Calculated properties

Crystal; Symmetry; Method; Result
orthorhombic La2Ni3P; Fmmm, No. 69; DFT (r2SCAN); "hull distance 76 meV atom⁻¹; crystal binding energy relative to isolated atoms 4.91 eV per atom; density of states at the Fermi energy 0.59 per eV per atom; Sommerfeld parameter γ from the bare DOS at EF 8.28 mJ/(mol K²); ρ 7.00 g/cm³"
cubic MgHfFe4; F-43m, No. 216; DFT (r2SCAN); "hull distance 96 meV atom⁻¹; crystal binding energy relative to isolated atoms 4.49 eV per atom; density of states at the Fermi energy 1.23 per eV per atom; Sommerfeld parameter γ from the bare DOS at EF 17.34 mJ/(mol K²); ρ 8.29 g/cm³; SOC-corrected formation energy -0.037 eV per atom"
trigonal Ti3VGa2N2; P3m1, No. 156; DFT (r2SCAN); "hull distance 24 meV atom⁻¹; crystal binding energy relative to isolated atoms 5.46 eV per atom; density of states at the Fermi energy 0.38 per eV per atom; Sommerfeld parameter γ from the bare DOS at EF 7.20 mJ/(mol K²); ρ 5.97 g/cm³"
orthorhombic Y3Au5Al6; Pmmn, No. 59; DFT (r2SCAN); "hull distance 7 meV atom⁻¹; crystal binding energy relative to isolated atoms 4.42 eV per atom; density of states at the Fermi energy 0.38 per eV per atom; Sommerfeld parameter γ from the bare DOS at EF 12.5 mJ/(mol K²); ρ 8.82 g/cm³; SOC-corrected formation energy -0.808 eV per atom"
rhombohedral Bi10Se3; R-3m, No. 166; r2SCAN+rVV10; "hull distance 8 meV atom⁻¹; crystal binding energy relative to isolated atoms 2.74 eV per atom; density of states at the Fermi energy 0.07 per eV per atom; Sommerfeld parameter γ from the bare DOS at EF 2.2 mJ/(mol K²); ρ 9.05 g/cm³; SOC-corrected formation energy -0.133 eV per atom"
orthorhombic Ti4Co2Ge5; Ibam, No. 72; DFT (r2SCAN); "hull distance 95 meV atom⁻¹; crystal binding energy relative to isolated atoms 4.79 eV per atom; density of states at the Fermi energy 0.61 per eV per atom; Sommerfeld parameter γ from the bare DOS at EF 15.8 mJ/(mol K²); ρ 6.99 g/cm³"
tetragonal ZrMnIn5; P4/mmm, No. 123; DFT (r2SCAN); "hull distance 46 meV atom⁻¹; crystal binding energy relative to isolated atoms 3.16 eV per atom; density of states at the Fermi energy 0.32 per eV per atom; Sommerfeld parameter γ from the bare DOS at EF 5.25 mJ/(mol K²); ρ 7.71 g/cm³"
Nb12RuSn3; Pmmm; DFT (r2SCAN); "hull distance 4 meV atom⁻¹; crystal binding energy relative to isolated atoms 6.06 eV per atom; density of states at the Fermi energy 0.78 per eV per atom; Sommerfeld parameter γ from the bare DOS at EF 29.6 mJ/(mol K²); ρ 8.96 g/cm³; SOC-corrected formation energy -0.229 eV per atom"
MgZr3Pd4; I4/mmm; DFT (r2SCAN); "hull distance 65 meV atom⁻¹; crystal binding energy relative to isolated atoms 5.02 eV per atom; density of states at the Fermi energy 0.76 per eV per atom; Sommerfeld parameter γ from the bare DOS at EF 14.32 mJ/(mol K²); ρ 8.38 g/cm³"